Calculated properties

Compound & Space group & Case & Theory & Remark & Result \\
\hline
triclinic Sn4Si2TeSe2S5 & P1 & - & r2SCAN+rVV10 & - & magnetization M 0.0 μ_B/atom \\
orthorhombic Ta2CoIr5 & Amm2 & - & DFT (r2SCAN) & - & log-log slope of magnetic moment versus volume 2.26; hydrostatic bulk modulus 319 GPa \\
Na2ZnSiS4 & I-4 & - & DFT (r2SCAN) & - & mean atomic volume 22 Å3/atom \\
tetragonal YSc2Al2 & P4/mbm & - & DFT (r2SCAN) & metallic, and in good metals electrons carry most of the heat & K/μ 1.29; longitudinal sound velocity 6.10 km/s; transverse acoustic velocity 3.77 km/s; average elastic wave velocity vm 4.16 km/s; Debye temperature 437 K; minimum lattice thermal conductivity 0.95 W/mK \\
rhombohedral AlGeSe & R-3m & negative charge carriers (e⁻) & HSE06 + spin-orbit coupling & - & thermoelectric power (TEP) at 600 K with doping of 1e+18 per cubic centimetre -637 μV K⁻¹; thermoelectric power (TEP) at 600 K with doping of 1e+19 per cubic centimetre -439 μV K⁻¹; thermoelectric power (TEP) at 600 K with doping of 1e+20 per cubic centimetre -245 μV K⁻¹; thermoelectric power (TEP) at 600 K with doping of 1e+21 per cubic centimetre -88 μV K⁻¹ \\
cubic WAu7 & Fm-3m & - & DFT (r2SCAN) & - & D_calc 18.70 g/cc; nearest-neighbor distance averaged over all atoms 2.906 Å; unit cell dimension a 8.218 Å; average distance from the Au site to its 12 nearest neighbors 2.906 Å \\
tetragonal CuIn2AsSe2(101) surface & I-4m2 & top layer As, then In & r2SCAN+rVV10 & - & vacuum work function 5.2 eV \\
zincblende InP & F-43m & Sn_In-V_P complex & hybrid DFT (HSE06) & - & pair binding energy (positive if bound) for Sn_In⁺ + V_P⁺ ⇌ (Sn_In-V_P)²⁺ 0.20 eV; pair binding energy (positive if bound) for Sn_In⁺ + V_P⁻ ⇌ (Sn_In-V_P)⁰ 0.76 eV \\
Ru4AgRh3Co6 & Pm & - & DFT (PBEsol) & - & mean atomic volume 13 Å3/atom \\
tetragonal Rb2ZnH4 & I4/mmm & - & HSE06+BSE & - & index of refraction n at a wavelength of 589 nm accounting for electron-hole attraction 2.412 \\
Os2Ge3 & Pbcn & - & DFT (r2SCAN) & - & calculated lowest direct energy gap with spin–orbit effects 0.78 eV \\
monoclinic Sr4NpN4 & C2/m & - & r2SCAN+rVV10 shifted to the HSE06 gap & - & calculated excess of the optical onset over the energy gap 0.64 eV; absorption threshold for vertical transitions at α = 10 μm⁻¹ 0.89 eV; direct absorption coefficient at 589 nm 15 per μm; ideal PCE at 0.5 μm absorber thickness (direct transitions only) 0.2 % \\
monoclinic Na3ScSb2Se6 & C2/m & - & r2SCAN+rVV10 & - & m* of holes at 2° from the a-axis 0.20 m₀; hole effective mass along the b axis 0.60 m₀; hole effective mass at 2° from the normal to the ab plane 1.5 m₀ \\
rhombohedral AgBiSe2 & - & F_Se, growth conditions giving the lowest defect formation energy & r2SCAN with HSE06 band edges & - & formation energy ΔEf with the Fermi level at the center of the bandgap 0.90 eV \\
monoclinic C2N2O6S2 & C2/c & P = 3 GPa & rVV10 & - & mean atomic volume 11 Å3/atom \\
CeEuCoH6 & F-43m & - & hybrid DFT (HSE06) & - & calculated Eg (direct) 0.77 eV \\
BaSn2VCl8 & P-1 & - & r2SCAN+U+rVV10 & - & conduction-band effective mass at 19° from [1−1−1] 0.72 m₀; conduction-band effective mass at 23° from [111] 2.1 m₀; conduction-band effective mass at 9° from [1−11] 4.4 m₀ \\
hexagonal BaCuP & P6_3/mmc & - & DFT (r2SCAN) & - & bulk modulus B0 64 GPa \\
tetragonal BaZn2SnBi & P4/nmm & - & r2SCAN+rVV10 & - & Re(ε) at 633 nm 5.7; imaginary part of the dielectric function at 633 nm 28 \\
tetragonal Ag6SiO4(SeO4) & I4_1/amd & temp. 300 K & DFT (r2SCAN) & - & 50% quantile of the κL-weighted phonon frequency distribution 37 cm-1; 90% quantile of the κL-weighted phonon frequency distribution 261 cm-1 \\
tetragonal CaGa2Te4 & I422 & - & r2SCAN+rVV10 and r2SCAN & - & average ħω_LO 20 meV \\
orthorhombic Rb2PtSe2 & Immm & +3.6% biaxial strain in (100), no Poisson relaxation & DFT (r2SCAN) & - & lowest q = 0 optical phonon frequency ν_opt (minus sign if imaginary) 44.10 cm-1; one-third of the trace of the high-frequency dielectric tensor 5.188; n∞ (orientational average) 2.278 \\
orthorhombic Na2UTeO7(010) surface & Ama2 & top layer half a layer of Na2Te2, then O and 2 O, from the bulk band edges & hybrid DFT (HSE06) & - & valence band maximum below the vacuum level 6.2 eV \\
tetragonal SrCoSi3 & I4mm & - & DFT (r2SCAN) & - & modulus of rigidity 56 GPa; modulus of elasticity 142 GPa \\